With r2SCAN+SOC, we obtain for valence-band holes in ZrCuSiAs-type ZnLaAsO (remark: The undoped crystal's own electrons and holes change the coefficient by 10 μV/K or more up to 10¹⁸ per cm³ at 900 K, and the second set's often at heavier doping and lower temperature too. Those values hang on the gap, and on giving electrons and holes the same relaxation time. r2SCAN usually makes a gap too narrow. HSE06 gives these bands a gap of 1.21 eV) a peak relaxation-time-normalized power factor at 300 K with S at least 100 μV K⁻¹ in absolute value of 9.0 ×10¹⁰ W/(m K² s).
Calculations on Mg3VO4 (P2/c) (at 300 K) with r2SCAN+U yield a lattice contribution to the thermal conductivity parallel to a of 25 W/m·K, a κ$_{L}$,b of 20 W/m·K and a lattice thermal conductivity along the c axis of 26 W/m·K.
Calculations on Hf$_{2}$YF$_{11}$ (Ibam) with r2SCAN yield a ρ$_{calc}$ of 5.41 g cm⁻³.
With r2SCAN, we obtain for Th$_{2}$CeN$_{4}$ (Pbam) an effective mass of electrons of 4.80 m_e.
Calculations on Rh$_{2}$CoTa (P4/mmm) with r2SCAN yield an unscreened Drude plasma energy of 4.64 eV, a minimum principal-axis bare plasma energy ħω_p,min of 4.47 eV, a lowest bulk plasmon energy of 10.75 eV, a total solar absorptance of an opaque surface of 42 %, a visible light transmittance of a 10 nm film of 10 % and a spectral width of the hyperbolic regime of 0.00 eV.
Calculations on VNiIr6 (Fmmm) with r2SCAN yield a C$_{abs}$/V of a small sphere in water (400–700 nm) of 7.4 μm²/μm³ and a C$_{abs}$/V of a small sphere in water (700–1350 nm) of 2.1 μm²/μm³.
Calculations on a Mo(110)/Sc-terminated aluminium diboride-type ScB$_{2}$(0001) stack with r2SCAN+rVV10 yield a work of separation of 3.86 J/m², a min(W$_{sep}$, 2γ_metal) of 3.86 J/m², a contact angle θ of 82 deg and an interfacial separation of 2.53 Å.
With r2SCAN+U, we obtain for MnLaF$_{6}$ (Cmcm) a largest local moment of 3.28 μB, a saturation magnetization of 0.00 T and an E(lowest non-FM order) − E(FM) of -32 meV per magnetic atom.